Compound & Space group & System & Theory & H2 adsorption energy ΔE_ads in the molecular state from r2SCAN [eV] \\
\hline
(010) CuGeAsS surface & Pmn21 & - & r2SCAN & -0.08 \\
ZrGaGe & Cmcm & (010) surface & r2SCAN & -0.28 \\